Calculated properties

Q: What does DFT-r2SCAN give for intermetallic Sr4SnBi (P4/mmm, tetragonal)?
A: The N(E_F) including spin-orbit coupling is 0.41 per eV per atom.

Task: estimate the DFT-r2SCAN result for MgIrB4 (magnesium iridium boride) (Pbam, orthorhombic).
Answer: N(E_F) including spin-orbit coupling 0.11 per eV per atom and cohesion energy calculated with SO coupling 5.72 eV per atom

Q: What does DFT-r2SCAN give for intermetallic Pd3PtAu2 (P4/mmm, tetragonal)?
A: The N(E_F) including spin-orbit coupling is 0.89 per eV per atom.

Task: estimate the r²SCAN+rVV10 result for NbTe3 (niobium telluride) (P21/m, monoclinic).
Answer: N(E_F) including spin-orbit coupling 0.23 per eV per atom

Task: estimate the DFT-r2SCAN result for Nd7Pt3 (P63mc).
Answer: N(E_F) including spin-orbit coupling 1.14 per eV per atom

Task: estimate the DFT-r2SCAN result for intermetallic Ca2AuZn2 (C2/m, monoclinic).
Answer: N(E_F) including spin-orbit coupling 0.53 per eV per atom

Q: What does DFT-r2SCAN give for Nb4SnC2P (P-6m2)?
A: The N(E_F) including spin-orbit coupling is 0.43 per eV per atom.

Task: estimate the DFT-r2SCAN result for intermetallic Hf3Cu2Au (P4mm, tetragonal).
Answer: N(E_F) including spin-orbit coupling 0.71 per eV per atom

Q: What does DFT-r2SCAN give for intermetallic SrLaPdAu (Amm2, orthorhombic)?
A: The N(E_F) including spin-orbit coupling is 0.66 per eV per atom.

Q: What does r²SCAN+rVV10 give for SrY6Te8 (strontium yttrium telluride) (Fm-3m, cubic)?
A: The N(E_F) including spin-orbit coupling is 0.33 per eV per atom.

Q: What does DFT-r2SCAN give for intermetallic Ca3Pd2Au7 (R-3m, rhombohedral)?
A: The N(E_F) including spin-orbit coupling is 0.33 per eV per atom.

Q: What does DFT-r2SCAN give for intermetallic La4Pt3Zn (Pmm2, orthorhombic)?
A: The N(E_F) including spin-orbit coupling is 0.76 per eV per atom and the cohesion energy calculated with SO coupling is 5.05 eV per atom.

Task: estimate the DFT-r2SCAN result for intermetallic Pu3Co (Cmcm, orthorhombic).
Answer: N(E_F) including spin-orbit coupling 1.69 per eV per atom

Task: estimate the DFT-r2SCAN result for HgNi2S3 (mercury nickel sulfide) (P-3m1, trigonal).
Answer: N(E_F) including spin-orbit coupling 0.18 per eV per atom

Q: What does DFT-r2SCAN give for Ca2Ir3ZnGe4 (calcium iridium zinc germanide) (P-4m2, tetragonal)?
A: The N(E_F) including spin-orbit coupling is 0.49 per eV per atom.

Q: What does r²SCAN+rVV10 give for CrSnSe4 (chromium tin selenide) (C2/m, monoclinic)?
A: The N(E_F) including spin-orbit coupling is 0.49 per eV per atom.